DFT results

CrB-type manganese monoboride, (010) facet; DFT (r2SCAN); work function: 3.7 eV
ScIn(PO4)2 in I-4m2; DFT (r2SCAN); energy above the convex hull: 17 meV/atom; cohesive energy (E$_{coh}$): 5.68 eV per atom; mass density: 4.50 g cm⁻³
Zn5Al3 in Cmmm, (110) surface, ending in half a plane of Zn over ZnAl; DFT (r2SCAN); displacement of surface zinc atoms away from the middle of the slab: -0.17 Å
Cu$_2$MgGeSe$_4$ in I$\bar{4}$2m, No. 121, evaluated at temperature T = 300 K; DFT (r2SCAN); median free path of the heat carriers: 120 nm; κ-weighted median phonon speed: 2.2 km s⁻¹; median relaxation time of heat-carrying phonons: 52 ps